Computed values

[r2SCAN+rVV10] rhombohedral Bi [#166], dilute Ti impurity (remark: it replaces Bi): heat of solution from its element = 1.30 eV, heat of solution at saturation = 1.91 eV, change of volume = -21.7 Å³ per solute atom
[r²SCAN] alpha-Ta5Si3, dilute Se impurity (remark: it replaces Si; with a chemical potential of -1.54 eV for the replaced atom): heat of solution from its element = 0.49 eV
[r²SCAN] Ru3IrO8 [Immm], dilute Sn solute (remark: it replaces Ru; with a chemical potential of -1.38 eV for the replaced atom): heat of solution from its element = -2.74 eV
[r²SCAN] ε-W2C, dilute Rh impurity (remark: it replaces W; with a chemical potential of 0.0 eV for the replaced atom): heat of solution from its element = 0.56 eV
[r²SCAN] Ti3Cu3O [Fd-3m], dilute As solute (remark: it replaces Cu; with a chemical potential of -0.02 eV for the replaced atom): heat of solution from its element = -1.24 eV
[r²SCAN] L12 FeNi3, dilute Sn impurity (remark: it replaces Fe; with a chemical potential of -0.51 eV for the replaced atom): heat of solution from its element = -0.04 eV
[r²SCAN] MnP-type PdSi, dilute As impurity (remark: it replaces Si; with a chemical potential of 0.0 eV for the replaced atom): heat of solution from its element = 0.66 eV
[r²SCAN] SrRu2P2 [#139], dilute Ga impurity (remark: it replaces P; with a chemical potential of -2.35 eV for the replaced atom): heat of solution from its element = -0.84 eV